* CuCa4 [C2/m]: r²SCAN magnetic moment 0.00 μB/formula unit
* InMg2AsN4 [Pmn2_1]: r²SCAN net magnetic moment 0.00 μB/formula unit
* SnPdGe [P2_1/m]: r²SCAN magnetic moment per formula unit 0.00 μB
* PrCoSbH [P4/nmm]: r²SCAN (remark: 4f moments left out) net moment per formula unit 0.00 μB
* RhNi2Cu2 [I4/mmm]: GGA-PBEsol (remark: another spin order may be lower) total spin moment 1.44 μB/formula unit
* spinel Ti2LiO4 [Fd-3m]: r²SCAN (remark: the magnetic order is undecided) total spin moment 0.6 μB/formula unit
* Sr2AlRuO6 [Fm-3m]: r²SCAN magnetic moment 0.00 μB per formula unit
* SnK2F4 [Cc]: r²SCAN net magnetic moment 0.00 μB/formula unit
* AlIrV [P6_3/mmc]: GGA-PBE magnetic moment 0.00 μB/formula unit
* Pd2Sc3Y2 [C2/m]: r²SCAN net moment 2.32 μB/formula unit
* NbTaN2 [Pmm2]: r²SCAN net moment 0.00 μB/formula unit
* NiFe3 [Cmmm]: r²SCAN total spin moment 8.85 μB per formula unit